crystal & space group & theory & remark & result \\
\hline
Ge2TeI2 & R-3m & HSE06+D3 & - & net moment per formula unit 0.00 μB \\
trigonal Sr2SeBr2 & P-3m1 & r²SCAN+rVV10 & - & magnetic moment per formula unit 0.00 μB \\
tetragonal Sc2CoNi & P4/mmm & r²SCAN & - & magnetic moment 0.66 μB per formula unit \\
Cs2MgCdBr6 & Fm-3m & r²SCAN+rVV10 & - & total spin moment 0.00 μB per formula unit \\
trigonal Fe7Pd2 & P-3m1 & GGA-PBEsol & another spin order may be lower & magnetic moment 19.57 μB per formula unit \\
rhombohedral FeMnO3 & R-3 & DFT-LDA & - & net moment 1.0 μB/formula unit \\
monoclinic LaMn16Rh15Si16 & Cm & r²SCAN & - & magnetic moment 60.51 μB per formula unit \\
tetragonal CuV2O6 & I-42d & HSE & - & total spin moment per formula unit 0.00 μB \\
rhombohedral CuBe4N3 & R-3m & r²SCAN+rVV10 & - & net moment 0.00 μB/formula unit \\
tetragonal LiGa4As3Se2 & I-4m2 & r²SCAN+rVV10 & - & total spin moment per formula unit 0.00 μB \\
trigonal Li5ON & P3m1 & r²SCAN & - & magnetic moment per formula unit 0.00 μB \\
MnScInS3 & Pnma & r²SCAN & - & total magnetic moment per formula unit 0.00 μB \\
Mg2NbN3 & C2/c & r²SCAN & - & net magnetic moment 0.00 μB/formula unit \\
rhombohedral NdOF & - & LDA (VWN) & other calculations of this phase find no net moment & net magnetisation per formula unit 3.0 μ_B \\
L10 NiPt & P4/mmm & r²SCAN+SOC & - & magnetic moment 1.23 μB per formula unit \\
monoclinic YSeS & P21/c & r²SCAN+rVV10 & - & net moment 0.00 μB/formula unit \\